{"formula": "Al (rough value)", "source": "measured", "Sommerfeld coefficient [mJ/(mol K²)]": 1.26}
{"formula": "AuGa2 (Fm-3m, CaF2 type)", "source": "measured", "Sommerfeld coefficient [mJ/(mol K²)]": 2.7}